Simulation summary

Calculations on Au2MgSiSe4 (Pmn2_1, #31) with PET-MAD-S 1.6 (machine-learned potential) yield a lowest q = 0 optical phonon frequency ν_opt (minus sign if imaginary) of 32.30 1/cm.

With EAM (force field), we obtain for TaAg2Cu3 (P4mm) (at 8 GPa) (remark: doubtful: it relaxed to a cell whose proportions differ from the given one's by over 8%) a lowest q = 0 optical phonon frequency ν_opt (minus sign if imaginary) of 65.85 1/cm.

Calculations on Cu2ZnSnS4 (P-42m) (-3.6% biaxial strain in the (001) plane) with DFT (LDA) yield a lowest q = 0 optical phonon frequency ν_opt (minus sign if imaginary) of 61.71 1/cm.

Calculations on GaAlMg3Se6 (R3m, #160) (+3% uniaxial strain along [1-100], other dimensions held) with PET-OMAD-S+D3(BJ) (machine-learned potential) yield a lowest q = 0 optical phonon frequency ν_opt (minus sign if imaginary) of 18.57 1/cm.